- BaV2F12 (space group #5): r2SCAN RI for light linearly polarised in the direction θ = 22° (from z), φ = 0° (from x) 1.578, RI for light linearly polarised in the direction θ = 68° (from z), φ = 180° (from x) 1.581, refractive index nb (E ∥ b) 1.585
- BaSrGe (space group #62): r2SCAN + SOC (remark: The undoped crystal's own electrons and holes change the coefficient by 10 μV/K or more up to 10¹⁸ per cm³ at 300 K, up to 10¹⁹ at 600 K and up to 10²⁰ at 900 K, and the second set's often at heavier doping and lower temperature too. Those values, of which some even have their sign reversed, hang on the gap, and on giving electrons and holes the same relaxation time. r2SCAN usually makes a gap too narrow. HSE06 gives these bands a gap of 0.36 eV) intrinsic electrical conductivity divided by the relaxation time at 300 K 0.030 ×10¹⁸ per Ω m s, intrinsic electrical conductivity divided by the relaxation time at 600 K 0.46 ×10¹⁸ per Ω m s, intrinsic electrical conductivity divided by the relaxation time at 900 K 1.4 ×10¹⁸ per Ω m s
- NaBH4 (space group P42/nmc): revPBE (remark: in the model cell's axes, which needn't be the real crystal's) elastic stiffness constant C11 27.8 GPa, elastic stiffness constant C12 3.3 GPa, elastic stiffness constant C13 11.2 GPa, elastic stiffness constant C33 30.1 GPa, elastic stiffness constant C44 8.5 GPa, elastic stiffness constant C66 2.9 GPa
- Zr2CSi (space group #26): HSE06 calculated bandgap 0.0 eV